Calculated properties

## BaAu₂GaAl (P4/nmm, no. 129)
r²SCAN results
E above hull: 54 meV per atom
cohesion energy: 3.70 eV/atom
density of states at the Fermi level: 0.57 per eV per atom
γ_band: 6.80 mJ/(mol K²)
D_calc: 9.14 g/cc
ΔH_f (incl. SOC): -0.654 eV/atom